Calculated properties

Formula; Space group; Functional; Result
TmCrCl6; C2, monoclinic; r2SCAN+U+rVV10; Cr site magnetic moment without 4f moments 2.74 μ_B
SmMn(SeO3)2Cl; P-1, triclinic; r2SCAN+U; "Mn site magnetic moment without 4f moments 4.25 μ_B; Cl site magnetic moment without 4f moments 0.04 μ_B"